{"compound": "RbLiMoO4", "space_group": "Cc", "system": "Rb_i center", "method": "r²SCAN with HSE06 band edges", "remark": "further charges may be stable", "number of unpaired spins in charge state +1": 0.00, "number of unpaired spins in charge state 0": 1}
{"compound": "Zn3P2S8", "space_group": "P-4n2", "system": "Cu_Zn center, Wyckoff position 2a (0, 0, 0)", "method": "r²SCAN with HSE06 band edges", "remark": "further charges may be stable", "number of unpaired spins in charge state 0": 1, "number of unpaired spins in charge state -1": 0.00}
{"compound": "chalcopyrite CuBSe2", "space_group": "I-42d", "system": "B_i center", "method": "r²SCAN with HSE06 band edges", "remark": "further charges may be stable", "number of unpaired spins in charge state -1": 0.00, "number of unpaired spins in charge state -2": 1, "number of unpaired spins in charge state -3": 0.00}
{"compound": "ErBi2O4Cl", "space_group": "P4/mmm", "system": "Bi vacancy", "method": "r²SCAN with HSE06 band edges", "remark": "further charges may be stable", "number of unpaired spins in charge state +3": 0.00, "number of unpaired spins in charge state +2": 1, "number of unpaired spins in charge state +1": 2, "number of unpaired spins in charge state -2": 1, "number of unpaired spins in charge state -3": 0.00}
{"compound": "delafossite AgScO2", "space_group": "R-3m", "system": "Sc_Ag center", "method": "r²SCAN with HSE06 band edges", "number of unpaired spins in charge state +2": 0.00, "number of unpaired spins in charge state +1": 1, "number of unpaired spins in charge state 0": 0.00, "number of unpaired spins in charge state -1": 1}
{"compound": "AlN", "space_group": "F-43m", "system": "Ti on Al's site", "method": "r²SCAN with HSE06 band edges", "remark": "further charges may be stable", "number of unpaired spins in charge state +1": 0.00, "number of unpaired spins in charge state 0": 1}
{"compound": "BaY2Si2O7F2", "space_group": "P-1", "system": "O_F center, crystallographic site 2i, (x, y, z) = (0.35, 0.48, 0.07)", "method": "r²SCAN with HSE06 band edges", "number of unpaired spins in charge state +1": 0.00, "number of unpaired spins in charge state 0": 1, "number of unpaired spins in charge state -1": 0.00}
{"compound": "Na2PbI4", "space_group": "Cmmm", "system": "Pb_Na center", "method": "r²SCAN+rVV10 with HSE06 band edges", "number of unpaired spins in charge state +1": 0.00, "number of unpaired spins in charge state 0": 1, "number of unpaired spins in charge state -1": 0.00, "number of unpaired spins in charge state -2": 1, "number of unpaired spins in charge state -3": 0.00}